Within r2SCAN+rVV10, BiTeBrO2(TeO3) in Cm is found to have a crystal density of 6.24 g/cm3 and a cohesive energy per atom of 3.71 eV/atom.
Zr3O9S in P-3, trigonal was studied in r2SCAN+rVV10, where its net magnetic moment μ equals 0.00 μB per atom.
Within BLYP, Nb2Si in P-3m1, trigonal is found to have a mean atomic volume of 18.6 Å³/atom.
Within HSE06 hybrid DFT, tetragonal lead(II) titanate in P4mm, tetragonal (at 8 GPa) is found to have a computed band gap E_g of 2.71 eV.
NiZr2As in P21/m, monoclinic was studied in r2SCAN meta-GGA, where its crystal density equals 7.05 g/cm3, its decomposition energy (negative if stable) equals 143 meV per atom, its cohesive energy per atom equals 5.52 eV/atom and its DOS at the Fermi level equals 0.66 per eV per atom.
AlAg2Ho in Fm-3m, cubic was studied in GGA-PBEsol, where its mean linear thermal expansion coefficient at 300 K (full QHA, PBEsol) equals 20.2 ppm/K, its degree of compensation of positive thermal expansion by NTE modes at T = 300 K, calculated with PBEsol equals 0.0 % and its mismatch of mean α_L(300 K) with 21 × 10⁻⁶ K⁻¹ (DFT-PBEsol) equals 3.5 ppm/K.
Tl5Mg4Tm in P4/m, tetragonal was studied in r2SCAN meta-GGA, where its mean atomic volume equals 24.1 Å³/atom.
ZrSe in P63/mmc, hexagonal (treated as non-magnetic) was studied in r2SCAN meta-GGA, where its crystal density equals 6.94 g/cm3, its cohesive energy per atom equals 5.41 eV/atom and its DOS at the Fermi level equals 0.30 per eV per atom.